Task: estimate the rigid-ion Morse (force field) result for rutile-type zirconia.
Answer: cell volume (6 atoms) 76.76 Å³ and volume per atom 12.79 Å³

Q: What does GGA-PBEsol give for the Ba-Mg-Ag compound BaMgAg (P4/nmm)?
A: The unit-cell volume (6 atoms) is 181.4 Å³ and the volume per atom is 30.24 Å³.

Task: estimate the r²SCAN result for the Sc-Co-Cd compound ScCo$_{2}$Cd (C2/m).
Answer: unit cell volume (8 atoms) 121.5 Å³

Q: What does r2SCAN+U+rVV10 give for V$_{3}$OF$_{11}$ (P2$_{1}$)?
A: The unit cell volume is 363.3 Å³ and the number of atoms in the cell is 30.